the Boltzmann equation for a metal (r2SCAN, scaled by Ziman's formula, with PBEsol's spin-orbit correction) predicts that Hf6ON2 in P-31m has a phonon contribution to the resistivity at 77 K from Ziman's formula with the r2SCAN functional and any spin-orbit coupling (SOC) correction of 18.87 micro-ohm cm.
the Boltzmann equation for a metal (r2SCAN, scaled by Ziman's formula, with PBEsol's spin-orbit correction) gives TaW3 in Immm a phonon contribution to the resistivity at 77 K from Ziman's formula with the r2SCAN functional and any spin-orbit coupling (SOC) correction of 0.68 micro-ohm cm.